Calculated properties

N12 run on MgTiGa6 in P4/mmm finished: volume = 16 Å^3/atom
r²SCAN run on Ca2 Ga3 Ir2 Zn1 in No. 8, iridium-193 Mössbauer spectra finished: mean isomer shift δ with respect to metallic iridium = 0.83 mm/s